Computed values

Aurivillius-phase BaBi$_2$Ta$_2$O$_9$ (I4/mmm, No. 139) by r2SCAN with spin-orbit coupling -> VBM spin splitting (r2SCAN) 0.000 meV, r2SCAN Rashba coefficient α$_R$ at the valence band maximum 0.00 eV Å, conduction-band-edge spin splitting calculated with r²SCAN 0.000 meV, r2SCAN Rashba coefficient α$_R$ at the CBM 0.00 eV Å, ΔE$_{valley}$ (VBM, r2SCAN) 0.000 meV
CsCdBr3 (P63/mmc) by PBE -> ρ 4.31 g/cm3, energy above the convex hull of competing phases -2 meV atom⁻¹, cohesive energy per atom 2.41 eV per atom [lab value: density 4.77 g/cm³ (hexagonal)]
mercury selenide HgSe$_2$ (Pa$\bar{3}$, No. 205) by MACE-MPA-0 (machine-learned potential) -> lowest optical phonon frequency at Γ (imaginary shown as negative) 10.69 cm⁻¹
WSSe (Pm, No. 6), 2D sheet, layer count 3 by SevenNet-l3i5+D3(BJ) (machine-learned potential) -> cleaving energy 0.57 J/m2